AgZn2BO4 [I-42m] / r²SCAN / distance between the nearest boron and oxygen atoms: 1.49 Å / distance between the nearest zinc and oxygen atoms: 1.99 Å / distance between the nearest silver and oxygen atoms: 2.33 Å
BaRhF5 [C2/c] / r²SCAN / distance between the nearest rhodium and fluorine atoms: 1.96 Å / distance between the nearest barium and fluorine atoms: 2.52 Å
Y3AgN [Imma] / r²SCAN / distance between the nearest yttrium and nitrogen atoms: 2.42 Å / distance between the nearest yttrium and silver atoms: 2.87 Å
CaBi2Se4 (calcium bismuth selenide) [R-3m] / r2SCAN+rVV10 / distance between the nearest bismuth and selenium atoms: 2.85 Å / distance between the nearest calcium and selenium atoms: 2.94 Å
NiRu3Ir12 [P4/mmm] / r²SCAN / distance between the nearest ruthenium and iridium atoms: 2.65 Å / nearest-neighbour Ir–Ir distance: 2.69 Å / distance between the nearest nickel and iridium atoms: 2.69 Å
Ca3Al2Ge3 (calcium aluminum germanide) [Pnma] / r²SCAN / distance between the nearest aluminum and germanium atoms: 2.54 Å / distance between the nearest calcium and germanium atoms: 3.00 Å
Ca2YbSe3 (calcium ytterbium selenide) [P-3m1] / r2SCAN+rVV10 / distance between the nearest ytterbium and selenium atoms: 2.92 Å / distance between the nearest calcium and selenium atoms: 2.94 Å
C5H15B10IO2 [P-1] / r2SCAN+rVV10 / distance between the nearest carbon and hydrogen atoms: 1.08 Å / distance between the nearest hydrogen and boron atoms: 1.18 Å / distance between the nearest carbon and oxygen atoms: 1.21 Å / nearest-neighbour C–C distance: 1.50 Å / nearest-neighbour B–B distance: 1.76 Å / distance between the nearest boron and iodine atoms: 2.18 Å
Ba4SrMg [P4/mmm] / r²SCAN / distance between the nearest barium and magnesium atoms: 3.75 Å / nearest-neighbour Ba–Ba distance: 4.30 Å / nearest-neighbour Sr–Sr distance: 4.35 Å
BaCrO3 (barium chromium oxide) [C222_1] / r2SCAN+U / distance between the nearest chromium and oxygen atoms: 1.86 Å / distance between the nearest barium and oxygen atoms: 2.78 Å
Sr2NiH5 (strontium nickel hydride) [I4mm] / r²SCAN / distance between the nearest nickel and hydrogen atoms: 1.63 Å / distance between the nearest strontium and hydrogen atoms: 2.59 Å
Ba3PuSe7 [Imm2] / r2SCAN+rVV10 / nearest-neighbour Se–Se distance: 2.37 Å / distance between the nearest plutonium and selenium atoms: 2.88 Å / distance between the nearest barium and selenium atoms: 3.25 Å